With r²SCAN+rVV10 and r²SCAN, we obtain for trigonal Sr₃SeS₂ [P3̄m1] a phonon frequency ω of the mode with the highest Raman intensity of 143 1/cm, an area percentage of the strongest Raman peak of 68, a differential Raman cross section per unit volume of the strongest line of 9.1 ×10⁻⁹ per cm per sr, a differential Raman cross section per unit volume summed over all lines of 13 ×10⁻⁹ per cm per sr and an average electronic permittivity εel of 4.45. With r2SCAN, we obtain for chalcopyrite MgSiN₂ a phonon frequency ω of the mode with the highest Raman intensity of 631 1/cm, an area percentage of the strongest Raman peak of 31, a differential Raman cross section per unit volume of the strongest line of 13 ×10⁻⁹ per cm per sr, a differential Raman cross section per unit volume summed over all lines of 42 ×10⁻⁹ per cm per sr and an average electronic permittivity εel of 4.16. Calculations on tetragonal AgAlGeSe₄ [I4̄] with r²SCAN+rVV10 and r²SCAN yield a phonon frequency ω of the mode with the highest Raman intensity of 178 1/cm, an area percentage of the strongest Raman peak of 24, a differential Raman cross section per unit volume of the strongest line of 3900 ×10⁻⁹ per cm per sr, a differential Raman cross section per unit volume summed over all lines of 16000 ×10⁻⁹ per cm per sr and an average electronic permittivity εel of 7.11. Calculations on rhombohedral Sr₃Y(BO₃)₃ [R3̄] with r2SCAN yield a phonon frequency ω of the mode with the highest Raman intensity of 322 1/cm, an area percentage of the strongest Raman peak of 16, a differential Raman cross section per unit volume of the strongest line of 18 ×10⁻⁹ per cm per sr, a differential Raman cross section per unit volume summed over all lines of 120 ×10⁻⁹ per cm per sr and an average electronic permittivity εel of 3.03. With r2SCAN, we obtain for tetragonal AgCu₂PS₄ [I4̄2m] a phonon frequency ω of the mode with the highest Raman intensity of 381 1/cm, an area percentage of the strongest Raman peak of 46, a differential Raman cross section per unit volume of the strongest line of 11000 ×10⁻⁹ per cm per sr, a differential Raman cross section per unit volume summed over all lines of 24000 ×10⁻⁹ per cm per sr and an average electronic permittivity εel of 8.01. With r²SCAN+rVV10 and r²SCAN, we obtain for Tl2HgSiSe4 [I-42m] a phonon frequency ω of the mode with the highest Raman intensity of 113 1/cm, an area percentage of the strongest Raman peak of 44, a differential Raman cross section per unit volume of the strongest line of 4300 ×10⁻⁹ per cm per sr, a differential Raman cross section per unit volume summed over all lines of 10000 ×10⁻⁹ per cm per sr and an average electronic permittivity εel of 8.63. Calculations on AgAuAl2Te4 [I-42m] with r²SCAN+rVV10 and r²SCAN yield a phonon frequency ω of the mode with the highest Raman intensity of 145 1/cm, an area percentage of the strongest Raman peak of 59, a differential Raman cross section per unit volume of the strongest line of 4200 ×10⁻⁹ per cm per sr, a differential Raman cross section per unit volume summed over all lines of 7200 ×10⁻⁹ per cm per sr and an average electronic permittivity εel of 8.89. With r2SCAN, we obtain for tetragonal Ba₄Sn₃O₁₀ [I4/mmm] a phonon frequency ω of the mode with the highest Raman intensity of 548 1/cm, an area percentage of the strongest Raman peak of 43, a differential Raman cross section per unit volume of the strongest line of 91 ×10⁻⁹ per cm per sr, a differential Raman cross section per unit volume summed over all lines of 210 ×10⁻⁹ per cm per sr and an average electronic permittivity εel of 4.18. With r²SCAN+rVV10 and r²SCAN, we obtain for tetragonal Cd₄BeTe₅ [I4̄] a phonon frequency ω of the mode with the highest Raman intensity of 64 1/cm, an area percentage of the strongest Raman peak of 34, a differential Raman cross section per unit volume of the strongest line of 1300 ×10⁻⁹ per cm per sr, a differential Raman cross section per unit volume summed over all lines of 3800 ×10⁻⁹ per cm per sr and an average electronic permittivity εel of 7.47. With r²SCAN+rVV10 and r²SCAN, we obtain for orthorhombic ordered Mg₀.₅Zn₀.₅Te [Pmn2₁] a phonon frequency ω of the mode with the highest Raman intensity of 71 1/cm, an area percentage of the strongest Raman peak of 34, a differential Raman cross section per unit volume of the strongest line of 49 ×10⁻⁹ per cm per sr, a differential Raman cross section per unit volume summed over all lines of 150 ×10⁻⁹ per cm per sr and an average electronic permittivity εel of 6.23. With r2SCAN, we obtain for hexagonal KGe₃TaO₉ [P6̄c2] a phonon frequency ω of the mode with the highest Raman intensity of 465 1/cm, an area percentage of the strongest Raman peak of 28, a differential Raman cross section per unit volume of the strongest line of 94 ×10⁻⁹ per cm per sr, a differential Raman cross section per unit volume summed over all lines of 330 ×10⁻⁹ per cm per sr and an average electronic permittivity εel of 3.01. Calculations on AlTaO4 [C2/m] with r2SCAN yield a phonon frequency ω of the mode with the highest Raman intensity of 945 1/cm, an area percentage of the strongest Raman peak of 30, a differential Raman cross section per unit volume of the strongest line of 170 ×10⁻⁹ per cm per sr, a differential Raman cross section per unit volume summed over all lines of 540 ×10⁻⁹ per cm per sr and an average electronic permittivity εel of 3.65.